Computed values

Calculations on RbLi4Cu3Cl12 (space group Im-3) with r2SCAN yield an average spin moment per Cu atom including induced moments of 0.66 Bohr magnetons.
With r2SCAN+U, we obtain for SrCr3Ti4O12 (space group Im-3) an average spin moment per Cr atom including induced moments of 4 Bohr magnetons.